{"formula": "triclinic F6 V1 Zn1", "sg": "No. 2", "xc": "r2SCAN+U", "Nv at room temperature [per cm³]": 1.5e+21, "energy offset ΔE to the next same-spin valence band [eV]": 1.87, "energy separation between the spin-up and spin-down valence-band maxima [eV]": 1.90}
{"formula": "monoclinic Cr1 K2 O12 Pu3", "sg": "No. 12", "xc": "r²SCAN", "Nv at room temperature [per cm³]": 1.4e+20, "energy offset ΔE to the next same-spin valence band [eV]": 0.03, "energy separation between the spin-up and spin-down valence-band maxima [eV]": 0.87}
{"formula": "triclinic Br8 Hg1 Tl1 V2", "sg": "No. 1", "xc": "r2SCAN+U+rVV10", "Nv at room temperature [per cm³]": 7e+19, "energy offset ΔE to the next same-spin valence band [eV]": 1.49, "energy separation between the spin-up and spin-down valence-band maxima [eV]": 0.55}
{"formula": "monoclinic Na3 Np1 O6 Sr2", "sg": "No. 12", "xc": "r²SCAN", "Nv at room temperature [per cm³]": 9.9e+20, "energy offset ΔE to the next same-spin valence band [eV]": 0.49, "energy separation between the spin-up and spin-down valence-band maxima [eV]": 2.11}
{"formula": "monoclinic Ca3 Cr2 O14 Si4", "sg": "No. 15", "xc": "r2SCAN+U", "Nv at room temperature [per cm³]": 4e+20, "energy offset ΔE to the next same-spin valence band [eV]": 0.19, "energy separation between the spin-up and spin-down valence-band maxima [eV]": 0.17}
{"formula": "tetragonal Ag1 F6 Fe1 Na1", "sg": "No. 102", "xc": "r2SCAN+U", "Nv at room temperature [per cm³]": 1e+21, "energy offset ΔE to the next same-spin valence band [eV]": 0.00, "energy separation between the spin-up and spin-down valence-band maxima [eV]": 0.50}
{"formula": "orthorhombic Cr1 Li4 O4", "sg": "No. 63", "xc": "r2SCAN+U", "Nv at room temperature [per cm³]": 1.3e+20, "energy offset ΔE to the next same-spin valence band [eV]": 0.34, "energy separation between the spin-up and spin-down valence-band maxima [eV]": 2.14}
{"formula": "trigonal Ba1 Co1 O6 Pu1", "sg": "No. 163", "xc": "r2SCAN+U", "Nv at room temperature [per cm³]": 1.4e+20, "energy offset ΔE to the next same-spin valence band [eV]": 0.00, "energy separation between the spin-up and spin-down valence-band maxima [eV]": 0.02}
{"formula": "monoclinic Ag1 Gd1 O8 W2", "sg": "No. 12", "xc": "r²SCAN", "Nv at room temperature [per cm³]": 3.9e+20, "energy offset ΔE to the next same-spin valence band [eV]": 0.05, "energy separation between the spin-up and spin-down valence-band maxima [eV]": 0.00}
{"formula": "trigonal F6 H8 Mo1 N2", "sg": "No. 164", "xc": "r2SCAN+U+rVV10", "Nv at room temperature [per cm³]": 8.2e+20, "energy offset ΔE to the next same-spin valence band [eV]": 0.00, "energy separation between the spin-up and spin-down valence-band maxima [eV]": 2.99}
{"formula": "triclinic Cl1 Cu1 Gd1 O6 Se2", "sg": "No. 2", "xc": "r²SCAN", "Nv at room temperature [per cm³]": 1.3e+21, "energy offset ΔE to the next same-spin valence band [eV]": 0.00, "energy separation between the spin-up and spin-down valence-band maxima [eV]": 0.02}
{"formula": "monoclinic Ca4 Fe3 O24 Si8 Zn1", "sg": "No. 3", "xc": "r2SCAN+U", "Nv at room temperature [per cm³]": 4.6e+20, "energy offset ΔE to the next same-spin valence band [eV]": 0.14, "energy separation between the spin-up and spin-down valence-band maxima [eV]": 0.11}
{"formula": "monoclinic H1 K1 Mn2 O9 P2", "sg": "No. 11", "xc": "r2SCAN+U", "Nv at room temperature [per cm³]": 1.5e+20, "energy offset ΔE to the next same-spin valence band [eV]": 0.00, "energy separation between the spin-up and spin-down valence-band maxima [eV]": 1.07}
{"formula": "trigonal O6 Sb1 Ti1 Yb1", "sg": "No. 149", "xc": "r²SCAN", "Nv at room temperature [per cm³]": 6e+20, "energy offset ΔE to the next same-spin valence band [eV]": 0.00, "energy separation between the spin-up and spin-down valence-band maxima [eV]": 0.12}
{"formula": "trigonal Br6 K1 Nb1 Rb1", "sg": "No. 163", "xc": "r2SCAN+rVV10", "Nv at room temperature [per cm³]": 1.9e+20, "energy offset ΔE to the next same-spin valence band [eV]": 0.00, "energy separation between the spin-up and spin-down valence-band maxima [eV]": 1.72}
{"formula": "monoclinic Br6 Rb1 Ti2", "sg": "No. 12", "xc": "r2SCAN+U+rVV10", "Nv at room temperature [per cm³]": 3.7e+20, "energy offset ΔE to the next same-spin valence band [eV]": 0.44, "energy separation between the spin-up and spin-down valence-band maxima [eV]": 2.07}
{"formula": "hexagonal Gd1 O19 Ta7", "sg": "No. 188", "xc": "r²SCAN", "Nv at room temperature [per cm³]": 8.4e+20, "energy offset ΔE to the next same-spin valence band [eV]": 0.00, "energy separation between the spin-up and spin-down valence-band maxima [eV]": 0.00}
{"formula": "CsRb(O2)Cl", "sg": "Cm", "xc": "r2SCAN+rVV10", "Nv at room temperature [per cm³]": 2.3e+20, "energy offset ΔE to the next same-spin valence band [eV]": 2.50, "energy separation between the spin-up and spin-down valence-band maxima [eV]": 0.48}